## Fe₄O₅ (Cmcm)
r2SCAN+rVV10 results
remark: not the ground state
magnetic moment: 2.00 μ_B/atom

## VPd₃Pt₂ (Cmmm)
r2SCAN meta-GGA results
magnetic moment: 0.23 μ_B/atom

## Ti₃AlO (Cmcm)
r2SCAN meta-GGA results
magnetic moment: 0.00 μ_B/atom

## LaY6Pd3 (Cmc21)
r2SCAN meta-GGA results
magnetic moment: 0.00 μ_B/atom

## Mg₂VO₄ (C2/m)
rMS-RPBEl results
magnetic moment: 0.14 μ_B/atom

## ScTi2VO6 (R3), R3 order with 88% unlike pairs
DFT (PBEsol) results
magnetic moment: 0.19 μ_B/atom

## TiCoRuSn (F4̄3m)
r2SCAN meta-GGA results
magnetic moment: 0.00 μ_B/atom

## CoRh₆Pt₂ (C2/m)
r2SCAN meta-GGA results
magnetic moment: 0.52 μ_B/atom

## Ba2CeSbO6 (C2/m)
r2SCAN+U results
magnetic moment: 0.10 μ_B/atom

## VCd₁₂ (Im3̄)
r2SCAN meta-GGA results
magnetic moment: 0.24 μ_B/atom

## BPO₄ (C222₁)
r2SCAN meta-GGA results
magnetic moment: 0.00 μ_B/atom

## C₂₂H₂₂Cl₂CuN₂O₈S₂ (P1̄)
r2SCAN+rVV10 results
magnetic moment: 0.02 μ_B/atom

## CoFe₇ (Fm3̄m)
HSE06 hybrid DFT results
remark: doubtful
magnetic moment: 2.92 μ_B/atom

## Zr₁₈O₄N₁₇ (C2/m)
DFT (PBEsol) results
magnetic moment: 0.00 μ_B/atom

## HfWSi (Pnma)
r2SCAN meta-GGA results
magnetic moment: 0.00 μ_B/atom

## BaAcPuO6 (P-31c)
r2SCAN meta-GGA results
magnetic moment: 0.11 μ_B/atom